When tetragonal VRh6Ir [#123] is calculated with r²SCAN, the states at Fermi level with spin-orbit coupling is 0.99 per eV per atom and the cohesive energy with spin-orbit coupling is 5.51 eV/atom.
When W6Fe7 μ phase is calculated with r²SCAN, the states at Fermi level with spin-orbit coupling is 0.85 per eV per atom and the cohesive energy with spin-orbit coupling is 5.85 eV/atom.
We ran r²SCAN on tetragonal MgPt5Au2 [#139] and found that its states at Fermi level with spin-orbit coupling is 0.83 per eV per atom.
When orthorhombic YScPdPt [#38] is calculated with r²SCAN, the states at Fermi level with spin-orbit coupling is 0.61 per eV per atom.